Calculated properties

ZnCoCr3AlSe8 (space group R3m) was studied in MACE-MPA-0 (machine-learned potential) (remark: not the ground state), where its E_f equals -0.5 eV/atom.

LaPd5Sb (space group P4/mmm) was studied in r²SCAN+rVV10, where its shear elastic modulus equals 33 GPa and its Young's modulus of elasticity equals 90 GPa.

Within PET-OMat-S+D3(BJ) (machine-learned potential), GeGaSbSe (space group P3m1) is found to have a lowest ω_opt(Γ) (< 0 if imaginary) of 46.71 cm-1.

Pm-3m AuZn(100) on I4/mcm Co2B(101) was studied in r²SCAN+rVV10, where its separation work equals 3.40 J/m², its minimum interfacial distance equals 2.11 Å and its Φ(AuZn) − Φ(Co2B) equals -0.153 eV.

Within HSE06 + SOC, holes in Ba2NCl (space group R-3m) is found to have an absolute Seebeck coefficient S(T = 300 K) at doping level N = 1e+18 cm⁻³ of 700 uV/K, an absolute Seebeck coefficient S(T = 300 K) at doping level N = 1e+19 cm⁻³ of 502 uV/K, an absolute Seebeck coefficient S(T = 300 K) at doping level N = 1e+20 cm⁻³ of 306 uV/K and an absolute Seebeck coefficient S(T = 300 K) at doping level N = 1e+21 cm⁻³ of 130 uV/K.

Sc2Cu2In (space group P4/mbm) was studied in DFT-PBEsol, where its atomic volume equals 17 Å³ per atom.

Within DFT-PBEsol, GaAl3PSb3 (space group Cm) is found to have a calculated bandgap energy of 0.4 eV.

Within PBE0-1/3, pseudocubic Si3P4 (space group P-43m) (+1.5% (110) biaxial strain, out-of-plane dimension fixed) is found to have a calculated lowest direct bandgap of 2.216 eV.